DFT results

* Al2PtPd2 (space group C2): GGA-PBEsol volume of the unit cell 300.5 Å³, number of atoms in the cell 20, volume per atom 15.02 Å³
* Mo4S5Se2Te (space group Pm): HSE06+D3 volume of the unit cell 231.9 Å³, number of formula units Z 1
* HfNiAs2 (space group Pnma): r2SCAN+rVV10 unit cell volume (Z = 4) 262.8 Å³, volume per atom 16.43 Å³
* PbVO2 (space group R-3m): r2SCAN meta-GGA cell volume V (hexagonal axes) 174.2 Å³, number of atoms in the cell 12
* Ag (space group Fm-3m): MACE-MPA-0 (machine-learned potential) unit cell volume 72.07 Å³, number of atoms in the cell 4
* Sm2O3 (space group C2/m): PBE0 cell volume 447.9 Å³, number of atoms in the cell 30
* GaW2 (space group Fmmm): SG4 cell volume (12 atoms) 183.4 Å³
* GaIn2As3 (space group Cmc2_1): r2SCAN meta-GGA unit cell volume (24 atoms) 635.9 Å³, volume per atom 26.50 Å³
* AuZnCsCl4 (space group C2): r2SCAN+rVV10 unit cell volume (Z = 2) 431.3 Å³, volume per atom 30.81 Å³
* SmO2H2Br (space group P2_1/m): vdW-DF-cx unit cell volume 153.1 Å³, number of atoms in the cell 12
* Cu12AlTi3 (space group Fmm2): PET-MAD-S 1.6 (machine-learned potential) unit cell volume 799.1 Å³, number of atoms in the cell 64
* CaZrB2O6 (space group R-3c): r2SCAN meta-GGA volume of the conventional unit cell (hexagonal axes, 60 atoms) 687.0 Å³, volume per atom 11.45 Å³
* CoNi (space group Pnma): EAM (force field) volume of the conventional unit cell 88.35 Å³, number of formula units Z 4
* Ga3P2As (space group Cm): PET-OMat-S (machine-learned potential) cell volume V (24 atoms) 523.1 Å³
* SnCuYS3 (space group P2_1/m): SG4 volume of the unit cell 243.9 Å³, number of atoms in the cell 12, volume per atom 20.32 Å³
* α-PtTi: MEAM (force field) unit-cell volume 63.22 Å³, number of formula units Z 2, volume per atom 15.80 Å³